| crystal | space group | functional | incompressibility [GPa] |
|---|---|---|---|
| Gd(NO3)(OH)2 | P2_1, no. 4 | r2SCAN+rVV10 | 59 |
| Sc4PtGa3 | Pmm2, no. 25 | r2SCAN | 92 |
| VFe2Pd9 | P4/mmm, no. 123 | r2SCAN | 187 |
| Ir2InPb | P4/mmm, no. 123 | MACE-MPA-0 (machine-learned potential) | 149 |
| CuZnF5 | C2/c | r2SCAN | 85 |
| inverse perovskite Nd3InN | - | r2SCAN | 81 |
| Si2TeS | P2_1, no. 4 | r2SCAN+rVV10 | 27 |
| Ti3FeNi2 | P4/mmm, no. 123 | r2SCAN | 153 |
| BaPbCl4 | P4/mmm, no. 123 | LDA | 51 |
| Bi2SnS4 | Pnma, no. 62 | r2SCAN+rVV10 | 37 |
| Zn2GaTaN4 | I-42m, no. 121 | r2SCAN | 175 |
| AgAlSTe | Cc | PET-OMat-S (machine-learned potential) | 50 |